Simulation summary

Crystal & Space group & Theory & Result \\
\hline
CaNiSnGe$_2$ & I4mm & PBEsol & volume of the conventional unit cell 196.8 Å³; number of formula units Z 2 \\
NiAs-type MnAs & - & HSE06+D3 & volume of the conventional unit cell (Z = 2) 71.16 Å³ \\